Simulation summary

formula  symmetry  case  theory  lowest optical-branch frequency at the BZ center (negative for an imaginary mode) [cm-1]  average lattice thermal conductivity at room temperature [W/mK]  direction-averaged lattice contribution to the thermal conductivity at room temperature with every element isotopically pure [W/mK]
monoclinic LiO  C2/m, no. 12  under uniaxial strain of -3.6% in the [010] direction  DFT-PBEsol  217.1  12.72  12.83